When ScZr2FeCu2Al3 (Amm2) is calculated with r2SCAN, the unit cell volume is 297.5 Å³, the number of formula units Z is 2 and the volume per atom is 16.53 Å³.

We ran r2SCAN on KMn2SbO (I4mm) and found that its unit cell volume (Z = 2) is 221.7 Å³.

We ran r²SCAN-L on GeSi3 (P-6m2) and found that its unit cell volume is 165.1 Å³ and its number of formula units Z is 2.

When NbMoAl6 (P4/mmm) is calculated with MACE-MPA-0 (machine-learned potential), the unit cell volume is 120.1 Å³ and the number of atoms in the cell is 8.

When CsCl-type PdMg (Pm-3m) is calculated with LAK, the unit cell volume (2 atoms) is 32.87 Å³.

When HgSi2O5 (Pbcn) is calculated with r²SCAN0, the unit cell volume is 465.9 Å³ and the number of atoms in the cell is 32.

When VRhNi2 (P4/mmm) is calculated with PET-OMat-S (machine-learned potential), the unit cell volume is 48.34 Å³ and the number of atoms in the cell is 4.

When CuInHfS3 (Cmcm) is calculated with r2SCAN, the unit cell volume is 503.5 Å³ and the number of formula units Z is 4.

When AcAlTe2 (P21/m) is calculated with PBEsol, the unit cell volume is 240.9 Å³, the number of atoms in the cell is 8 and the volume per atom is 30.11 Å³.

When TiNbAu (P4/nmm) is calculated with r²SCAN+SOC, the unit cell volume (6 atoms) is 103.0 Å³.

We ran MACE-MPA-0 (machine-learned potential) on Ti3VRu2Si4 (Amm2) (remark: doubtful: it relaxed to a cell whose proportions differ from the given one's by over 8%) and found that its unit cell volume is 285.2 Å³ and its number of formula units Z is 2.

When LuAlTa2Se8 (Cm) is calculated with PET-MAD-S 1.6 (machine-learned potential), the unit cell volume (24 atoms) is 632.8 Å³.

When In3BP4 (R3m) is calculated with GFN1-xTB (tight binding), the unit cell volume (hexagonal axes) is 555.1 Å³, the number of formula units Z is 3 and the volume per atom is 23.13 Å³.

We ran r²SCANh on BiTh2ON (I-4m2) and found that its unit cell volume (10 atoms) is 216.5 Å³.

When Ni2SnSb (P-6m2) is calculated with r²SCAN+rVV10, the unit cell volume is 67.18 Å³ and the number of atoms in the cell is 4.

We ran PBEsol on MnPd2Pt (P4/mmm) and found that its unit cell volume (Z = 1) is 57.24 Å³ and its volume per atom is 14.31 Å³.

When Sr2Ti3O8 (C2/m) is calculated with r2SCAN, the unit cell volume (Z = 2) is 346.1 Å³.

We ran PBEsol on Mn4Si7 (P-4c2) and found that its unit cell volume (Z = 4) is 510.4 Å³ and its volume per atom is 11.60 Å³.

When YAlS3 (Imma) is calculated with SevenNet-0 (machine-learned potential), the unit cell volume is 406.0 Å³ and the number of atoms in the cell is 20.

When CsHIF7 (P-1) is calculated with PBEsol, the unit cell volume (20 atoms) is 341.8 Å³.

We ran SevenNet-0+D3(BJ) (machine-learned potential) on GaAl3O6 (R32) and found that its unit cell volume (hexagonal axes) is 534.3 Å³, its number of atoms in the cell is 60 and its volume per atom is 8.905 Å³.

We ran HSE06 on Ba2PbTiO6 (Fm-3m) and found that its unit cell volume (Z = 4) is 558.0 Å³ and its volume per atom is 13.95 Å³.

We ran r2SCAN on Hf3Ta2Si3 (P63/mcm) and found that its unit cell volume (Z = 2) is 277.0 Å³.

We ran HSE06 on CaB3C2N (Amm2) and found that its unit cell volume is 159.7 Å³, its number of formula units Z is 2 and its volume per atom is 11.41 Å³.

When SrCaSTe (R3m) is calculated with SevenNet-0 (machine-learned potential), the unit cell volume (hexagonal axes) is 364.5 Å³ and the number of atoms in the cell is 12.

We ran PBE+D3(BJ) on Mo2S3Se (P3m1) and found that its unit cell volume is 107.0 Å³ and its number of formula units Z is 1.

We ran MACE-MPA-0 (machine-learned potential) on orthorhombic ErCrO3 and found that its unit cell volume (Z = 4) is 224.6 Å³.

When CaTiMoO6 (P312) is calculated with PBEsol, the unit cell volume (Z = 1) is 112.1 Å³ and the volume per atom is 12.46 Å³.

We ran r²SCAN+rVV10 on Cs2CuO2 (Ibam) and found that its unit cell volume is 440.8 Å³ and its number of formula units Z is 4.

We ran r2SCAN on Ca3SnN (Pm-3m) and found that its unit cell volume is 116.6 Å³ and its number of formula units Z is 1.

We ran PET-OMAD-S (machine-learned potential) on CuGa2AsS2 (I-4m2) and found that its unit cell volume (Z = 2) is 236.5 Å³ and its volume per atom is 19.71 Å³.

We ran revPBE on CdZnTe2 (P-4m2) and found that its unit cell volume is 134.1 Å³, its number of atoms in the cell is 4 and its volume per atom is 33.52 Å³.